| crystal | space group | system | method | result | observed |
|---|---|---|---|---|---|
| GeSbTe₃ | #148 | calculated at 600 K | r2SCAN+rVV10 | 50% thermal conductivity accumulation frequency 25 1/cm; 90% thermal conductivity accumulation frequency 59 1/cm | - |
| Mg2Si | Fm-3m | - | r²SCAN | D_calc 2.01 g/cm^3; energy above the convex hull of competing phases -87 meV atom⁻¹; E_coh 2.90 eV atom⁻¹ | density 1.94 g/cm³ (fluorite, 293 K) |
| rubidium auride oxide (Rb₃AuO) | #194 | - | r2SCAN+rVV10 | O NQCC (absolute value) 1.65 MHz; highest nuclear quadrupole resonance frequency of oxygen 0.496 MHz | - |
| Sc₄CS₂ | #65 | - | r²SCAN | elastic stiffness C11 138 GPa; elastic stiffness C12 54.0 GPa; elastic stiffness C13 61.6 GPa; elastic stiffness C22 192 GPa; elastic stiffness C23 31.8 GPa; elastic stiffness C33 203 GPa | - |